Computed values

KLuMg₆S₈ (P3̄m1) was studied in r²SCAN, where its unit cell volume equals 371.7 Å³ and its number of formula units Z equals 1.
Within SevenNet-l3i5+D3(BJ) (machine-learned potential), tetragonal lead(II) titanate is found to have a unit cell volume of 64.56 Å³ and a number of formula units Z of 1.